Computed values

Within r2SCAN meta-GGA, SnP7 [P2_1/c] is found to have an elastic constant (C44) of 17.9 GPa, an elastic constant (C55) of 18.8 GPa, an elastic constant (C66) of 15.7 GPa, an elastic constant (C15) of -0.7 GPa, an elastic constant (C25) of 1.4 GPa and an elastic constant (C35) of -0.1 GPa. Within r2SCAN meta-GGA, Pb6O(BO3)3F [Pbcm] is found to have an electrons per atom (filled shells, Pb 6s) of 1.8, a band centre from the valence band top (filled shells, Pb 6s) of -5.49 eV, an electrons per atom (filled shells, Pb 6p) of 1.0, a band centre from the valence band top (filled shells, Pb 6p) of -2.81 eV, an electrons per atom (filled shells, B 2p) of 1.0 and a band centre from the valence band top (filled shells, B 2p) of -4.42 eV. Within r2SCAN meta-GGA, Mg3ZrRh3 [Cmmm] is found to have an absorption of a small sphere in water (400 to 700 nm) of 17 μm²/μm³ and an absorption of a small sphere in water (700 to 1350 nm) of 6.3 μm²/μm³. Within r2SCAN meta-GGA, SrI2 [P42/nmc] is found to have an energy of formation of -1.90 eV per atom. When SrI2 (Pbca) is measured, the formation enthalpy is -134 kcal/mol (single crystal, 298 K).